First-principles data

YCu2Ga (space group P63/mmc) / r2SCAN / density of states at the Fermi level 0.57 per eV per atom
CsCuSe4 (space group P212121) / r²SCAN+rVV10 shifted to the HSE06 gap / calculated energy difference ΔE (absorption onset minus band gap) 0.09 eV / threshold energy for direct absorption of 10 per micrometer 2.04 eV / η_max of an ideal 0.5 μm thick solar cell (direct transitions only) 21.5 %
GaGd3O6 (space group No. 36) / r2SCAN / highest longitudinal piezoelectric charge constant 2.5 pC/N / piezoelectric coefficient e_33 along the direction of its maximum 0.25 C/m2 / largest transverse piezoelectric stress coefficient e31,f of a film clamped in plane 0.35 C/m2 / d_h 0.448 pC/N / lowest principal piezoelectric d coefficient (E ∥ polar axis) -1.2 pC/N / max. piezoelectric shear coefficient d_shear 6.0 pC/N
TlScSe2 (space group R-3m), temperature: 300, bands: hse06, carriers: electrons, doping: 19 / perturbation theory (r²SCAN) / high-frequency dielectric constant used as input to AMSET 9.0
BaO6PtSb (space group No. 149) / r2SCAN / V_zz(Ba) -13.5 ×10²¹ V/m² / η of the EFG at Ba 0.19 / Ba NQCC (absolute value) 77.1 MHz / highest Ba NQR frequency 38.8 MHz / V_zz(Sb) 9.13 ×10²¹ V/m² / η of the EFG at Sb 0.25
amorphous Co59B26Y15 alloy / r2SCAN (remark: a learned potential made the glass; this method failed its lab check) / lattice thermal conductivity κ_L at 300 K 0.66 W/m·K
Al2Mn3Nb (space group No. 123) / PBEsol / calculated E_gap 0.00 eV
Y2Fe3Ni (space group R-3m) / r2SCAN / spectral width of the indefinite-permittivity range 0.00 eV / average interband ε₂ between 800 and 2500 nm 42
Cl8H2NaRe (space group No. 2) / r²SCAN+rVV10 shifted to the HSE06 gap / refractive index n at 24° from [100] (λ = 589 nm) 1.93 / refractive index at 589 nm for light polarized at 21° to b 2.07 / principal refractive index at 589 nm (axis inclined 29° to c) 2.22
Pt3S8Ta2 (space group No. 55) / r2SCAN / conduction-band density-of-states effective mass 1.1 m0 / conduction band effective density of states N_c at 300 K 3.1e+19 cm⁻³ / spacing of the two lowest CBs 0.00 eV / effective mass of a hole (m*_h) 1.3 m0 / m*_DOS,h 2.2 m0 / effective density of states for holes at T = 300 K 8e+19 cm⁻³
Co2FeNi (space group No. 99), (110) facet, 5.2 Å film / HSE06 / calculated E_gap 0.00 eV
Ca2Pd4CuSb3 (space group P-4m2) / r2SCAN / V/N 21.1 Å³ per atom
Hf3Au2Al (space group Fd-3m) / r2SCAN / elastic constant C11 199 GPa / elastic constant C12 115 GPa / elastic constant C44 58.3 GPa
wurtzite aluminum arsenide, Mg_Al defect, in the growth that favours it most / r²SCAN with HSE06 band edges / ΔH_f (E_F = E_VBM + E_g/2) 0.15 eV
α-AlF3 (space group R-3c), (10-14) surface, ending in F over AlF, from the bulk band edges / HSE06 / surface ionization energy 14.15 eV
C15H6F4INO (space group No. 4) / r²SCAN+rVV10 shifted to the HSE06 gap / refractive index n at 13° from [100] (λ = 589 nm) 1.82 / n (E ∥ b, λ = 589 nm) 1.88 / principal refractive index at 589 nm (axis inclined 13° to c) 2.11
CoGaAl (space group P42/mmc) / r²SCAN+SOC / density of electronic states g(E) within roughly 0.2 eV on either side of the Fermi level 0.463 states/eV per atom
HfNb3Mo2N6 (space group P3m1) / PBEsol / ρ(300 K) 63.2 μΩ-cm
Pd5SnP (space group P4/mmm) / r2SCAN / formation enthalpy -0.55 eV/atom
CdSe (space group Fm-3m) / r2SCAN / bulk modulus B 70 GPa [observed: bulk modulus 74 GPa (6-coordinate, high-pressure phase)]
Br6PuSrTl (space group No. 163) / r²SCAN+U / 6s-projected electron count per Tl site in the occupied bands 2.0 / mean energy of the filled thallium 6s states measured from the valence band edge -3.75 eV / 6p-projected electron count per Tl site in the occupied bands 0.7 / 6d-projected electron count per Pu site in the occupied bands 1.9 / 5f-projected electron count per Pu site in the occupied bands 5.2 / mean energy of the filled plutonium 5f states measured from the valence band edge -0.56 eV
Cl6InNpRb (space group No. 102) / r²SCAN+U / closest Np–Cl contact distance 2.62 Å / closest In–Cl contact distance 3.10 Å / closest Rb–Cl contact distance 3.24 Å
AgAl2Zn (space group No. 10) / r2SCAN / resistivity–mean free path product along the worst axis 11.2 ×10⁻¹⁶ Ω m²
AlSb (aluminum antimonide) (space group No. 205), Cd_Al defect, 1 in 16 / LDA / substitution energy 0.40 eV